DFT results

compound  symmetry  functional  maximum e_33 over all directions [C m⁻²]  maximum longitudinal piezoelectric coefficient d_33* [pC/N]  maximum shear piezoelectric coefficient d [pC/N]  magnitude of the piezoelectric charge constant under hydrostatic pressure [pC/N]  max. longitudinal piezo voltage constant g [mV m/N]  maximum thickness-mode electromechanical coupling coefficient k_t² [%]
InGa₇As₈  F4̄3m  r2SCAN  0.27  2.4  4.1  0.0  19.0  0.4
BaGeTeO₆  P312  r2SCAN  0.09  1.0  3.0  0.0  10.9  0.0